First-principles data

Task: estimate the r2SCAN result for AlScGe2O7 (space group C2).
Answer: mean distance from the Al site to its 6 nearest neighbours 1.931 Å